DFT results

compound; symmetry; method; magnetic moment [μB/atom]
monoclinic TlCoMnSe3 (thallium cobalt manganese selenide); P21/m, monoclinic; r2SCAN; 0.00
Fe2RuGe; F-43m; r2SCAN; 1.35
tetragonal intermetallic MgTa4Ru5; P4/mmm, tetragonal; r2SCAN; 0.10
TlMg(SO4)2; R-3; r2SCAN; 0.00